First-principles data

Crystal, Symmetry, Functional, Result
tetragonal TiFeMgO4, P4122, r2SCAN+U, elastic constant C11 272 GPa; elastic constant C12 94.0 GPa; elastic constant C13 138 GPa; elastic constant C33 195 GPa; elastic constant C44 92.0 GPa; elastic constant C66 47.9 GPa
triclinic Nd2(C2O4)3·6H2O, P-1, r2SCAN+rVV10, elastic constant C11 69.5 GPa; elastic constant C12 17.9 GPa; elastic constant C13 34.2 GPa; elastic constant C22 52.4 GPa; elastic constant C23 33.9 GPa; elastic constant C33 71.0 GPa
wolframite-type GaTaO4, P2/c, r²SCAN, elastic constant C46 -8.6 GPa
BaScBi2, C2/m, r2SCAN+rVV10, elastic constant C46 4.8 GPa
orthorhombic Bi3RbS5, Pnma, r2SCAN+rVV10, elastic constant C44 10.1 GPa; elastic constant C55 19.9 GPa; elastic constant C66 13.3 GPa
orthorhombic NiGd2BaO5, Immm, r2SCAN+U, elastic constant C11 274 GPa; elastic constant C12 57.9 GPa; elastic constant C13 110 GPa; elastic constant C22 262 GPa; elastic constant C23 70.7 GPa; elastic constant C33 243 GPa
monoclinic Zr4MnTe8, C2/m, r2SCAN+rVV10, elastic constant C44 33.6 GPa; elastic constant C55 30.2 GPa; elastic constant C66 30.4 GPa; elastic constant C15 -0.3 GPa; elastic constant C25 -7.4 GPa; elastic constant C35 7.0 GPa
tetragonal CdMgS2, P-4m2, r²SCAN, elastic constant C11 92.0 GPa; elastic constant C12 35.9 GPa; elastic constant C13 53.3 GPa; elastic constant C33 72.1 GPa; elastic constant C44 28.2 GPa; elastic constant C66 10.9 GPa
orthorhombic La2Li2Ge3, Cmcm, r²SCAN, elastic constant C11 124 GPa; elastic constant C12 30.9 GPa; elastic constant C13 43.9 GPa; elastic constant C22 138 GPa; elastic constant C23 25.3 GPa; elastic constant C33 102 GPa
tetragonal Nb3Ta2Zr, P4/mmm, r²SCAN, elastic constant C11 227 GPa; elastic constant C12 114 GPa; elastic constant C13 126 GPa; elastic constant C33 213 GPa; elastic constant C44 32.0 GPa; elastic constant C66 31.5 GPa
tetragonal RuY2Ca, P4/mmm, r²SCAN, elastic constant C11 128 GPa; elastic constant C12 10.0 GPa; elastic constant C13 23.2 GPa; elastic constant C33 68.5 GPa; elastic constant C44 17.1 GPa; elastic constant C66 11.9 GPa
tetragonal Rh4ZrLa2Sb3, P-4m2, r²SCAN, elastic constant C11 155 GPa; elastic constant C12 66.1 GPa; elastic constant C13 112 GPa; elastic constant C33 158 GPa; elastic constant C44 25.8 GPa; elastic constant C66 40.1 GPa
monoclinic Bi4Pd3, C2/m, r²SCAN, elastic constant C46 3.9 GPa
Sr2Mg5Ag5, Pmmm, r²SCAN, elastic constant C11 83.7 GPa; elastic constant C12 34.1 GPa; elastic constant C13 40.8 GPa; elastic constant C22 66.4 GPa; elastic constant C23 28.3 GPa; elastic constant C33 69.8 GPa
monoclinic Ga2CuBa8, C2/m, r²SCAN, elastic constant C46 1.1 GPa
orthorhombic Pd2Y7Se2, Imm2, r²SCAN, elastic constant C11 114 GPa; elastic constant C12 50.6 GPa; elastic constant C13 50.3 GPa; elastic constant C22 113 GPa; elastic constant C23 38.4 GPa; elastic constant C33 75.5 GPa